Formula; Symmetry; Theory; Result
barium cobalt oxide (Ba₃CoO₅); #130; r2SCAN+rVV10; "unit-cell volume 609.8 Å³; number of formula units Z 4"
BaRhAl₂ intermetallic; #166; DFT-PBEsol; "unit-cell volume (hexagonal axes) 286.1 Å³; number of atoms in the cell 12"